Simulation summary

| Formula | Space group | Functional | Result |
|---|---|---|---|
| KAuIn2S4 | P-3m1 | r2SCAN+rVV10 | unit-cell volume (8 atoms) 188.3 Å³ |
| B4Co2Mo | Immm, No. 71 | PBEsol | unit-cell volume 112.8 Å³; number of atoms in the cell 14 |